Computed values

Compound & Symmetry & Method & Remark & Result & experimental value \\
\hline
Er₃Pd₇P₄ & C2/m & r2SCAN & - & bulk modulus 148 GPa & - \\
NaCaLaH6 & P-6 & r2SCAN+rVV10 & - & density 3.08 g/cm³; energy above competing phases 11 meV/atom & - \\
LaSiBO5 & P3121 & DD-r2SCANH with spin-orbit coupling & - & calculated band gap 8.80 eV & - \\
NaYS₂ & R-3m & PET-OMAD-S (machine-learned potential) & - & elastic constant C44 28.85 GPa; Poisson's ratio (Hill average) 0.224; longitudinal speed of sound in a polycrystal 5.220 km/s; transverse speed of sound in a polycrystal 3.114 km/s; elastic Debye temperature 365.7 K & - \\
LiBaNbSe₄ & I222 & r2SCANh & - & energy of formation -1.48 eV/atom & - \\
Cs₃I₂Cl₃ & P4/mmm & r2SCAN & - & density 3.36 g/cm³; energy above competing phases 13 meV/atom; cohesive energy 2.75 eV/atom & - \\
Ca impurity in 1000-nm-thick Ga₁₉In₁₇N₃₆ with a doping concentration of 3 × 10¹⁶ cm⁻³ & - & VASP (HSE06 on PBE+U geometries) & - & level above the valence edge 0.5124 eV; log10 of the dark current -20.6 A/cm² & - \\
HgZn₂SeTe₂ & I-4m2 & PET-OMat-S+D3(BJ) (machine-learned potential) & without LO-TO splitting & top optical phonon 192 cm-1 & - \\
CaSiB₂O₆ & P1 & HSE06 & - & calculated band gap 7.05 eV & - \\
Ti₄Al₂CN & P-3m1 & PET-MAD-S 1.6 (machine-learned potential) & - & volume 13.5 Å³/atom & - \\
A15 Zr₃Au & Pm-3n & PBEsol & - & Poisson's ratio (Hill average) 0.300; longitudinal speed of sound in a polycrystal 4.652 km/s; transverse speed of sound in a polycrystal 2.486 km/s; elastic Debye temperature 303.5 K & - \\
RbNaO & P4/nmm & r2SCAN & - & Fröhlich coupling α of the electrons 2.69; binding of the electrons' large polaron 106.7 meV; Fröhlich coupling α of the holes 8.04; mean energy of the longitudinal polar phonons 38 meV; electronic permittivity behind the polarons 3.11; static permittivity behind the polarons 11.9 & - \\
U4O11 & C2/m & r2SCAN+U & - & bulk modulus 142 GPa & - \\
BaHgBr₂ & Fm-3m & r2SCAN+rVV10 & - & net moment 0.00 μB/atom & - \\
MnGaGe & P4/nmm & r2SCAN & - & largest atomic moment 3.42 μB; magnetisation 0.00 T; size of the spin polarisation at Fermi level 0.0 %; lead of parallel spins over the best other order -17.8 meV per magnetic atom & ordered moment = 1.66 μB (Cu2Sb type, for Mn, M(I) site), saturation magnetisation = 0.417 T (293 K) \\
FeF3 & P42/mnm & r2SCAN+U & - & largest atomic moment 4.07 μB; magnetisation 0.00 T; lead of parallel spins over the best other order -92 meV per magnetic atom & FeF3 (R-3c): saturation magnetisation = 0.004 T (300 K, weak ferromagnetic moment); FeF3 (pyrochlore, Fd-3m): ordered moment = 3.32 μB (for Fe, neutron diffraction) \\